Within optB86b-vdW, Ni10SnMn in C2/m is found to have a net magnetic moment μ of 0.59 Bohr magnetons per atom.
Within DFT (PBEsol), the (100) surface of EuFeO3 in Pnma (8.0 Å film) (remark: not the ground state) is found to have a net magnetic moment μ of 1.98 Bohr magnetons per atom.
Within r2SCAN+D3(BJ), VNbBr6 in P-31m is found to have a net magnetic moment μ of 0.25 Bohr magnetons per atom.
Within DFT (r2SCAN), Mn2Zn2N in P4/mmm (remark: doubtful: it relaxed to a cell whose proportions differ from the given one's by over 8%) is found to have a net magnetic moment μ of 1.49 Bohr magnetons per atom.
Within DFT (r2SCAN), TiPd6Ge6 in P6/mmm is found to have a net magnetic moment μ of 0.10 Bohr magnetons per atom.
Within DFT (r2SCAN), Zn3Ni12Mn in P4/mmm is found to have a net magnetic moment μ of 0.57 Bohr magnetons per atom.
SnHfO4 in P2_1/c was studied in DFT (r2SCAN), where its net magnetic moment μ equals 0.00 Bohr magnetons per atom.
Ti6GaGe in Fm-3m was studied in DFT (r2SCAN) (remark: the magnetic order is undecided), where its net magnetic moment μ equals 0.00 Bohr magnetons per atom.
The (110) face of AlNiRhMn in F-43m (8.3 Å film) was studied in DFT (PBEsol), where its net magnetic moment μ equals 1.05 Bohr magnetons per atom.
Within rVV10, SnVW2S8 in Imm2 (-2.25% biaxial strain in the (010) plane) is found to have a net magnetic moment μ of 0.10 Bohr magnetons per atom.
Ni2Fe3Sb(PO4)6 in R3 was studied in r2SCAN+U, where its net magnetic moment μ equals 0.03 Bohr magnetons per atom.
Cd2Au2O7 in Fd-3m was studied in hybrid DFT (HSE06), where its net magnetic moment μ equals 0.00 Bohr magnetons per atom.
HfTi5C4 in Cm was studied in DFT (r2SCAN), where its net magnetic moment μ equals 0.00 Bohr magnetons per atom.
Within DFT (r2SCAN), Al7CoNb2Ti2 in Imm2 is found to have a net magnetic moment μ of 0.13 Bohr magnetons per atom.
Fe3Si2O8 in P2_1/c was studied in r2SCAN+U, where its net magnetic moment μ equals 0.00 Bohr magnetons per atom.
Pb4Cu2VZr in P4mm was studied in DFT (PBEsol), where its net magnetic moment μ equals 0.30 Bohr magnetons per atom.
Ni2PdCo in R-3m was studied in BEEF-vdW, where its net magnetic moment μ equals 0.81 Bohr magnetons per atom.
CoSrCl4 in I4_1/a was studied in r2SCAN+U+rVV10, where its net magnetic moment μ equals 0.00 Bohr magnetons per atom.
Within r2SCAN+rVV10, BAsO3Se in P2_1 is found to have a net magnetic moment μ of 0.00 Bohr magnetons per atom.
Within DFT (r2SCAN), RuMnYSi2 in I-4m2 is found to have a net magnetic moment μ of 0.56 Bohr magnetons per atom.
Sn5Y8P in I-4 was studied in DFT (r2SCAN), where its net magnetic moment μ equals 0.06 Bohr magnetons per atom.
Cd4PdSr in Pmma was studied in DFT (r2SCAN), where its net magnetic moment μ equals 0.00 Bohr magnetons per atom.
IrRhNbTi in I-4m2 was studied in DFT (r2SCAN), where its net magnetic moment μ equals 0.00 Bohr magnetons per atom.
Within DFT (r2SCAN), ZrUS3 in Pnma is found to have a net magnetic moment μ of 0.00 Bohr magnetons per atom.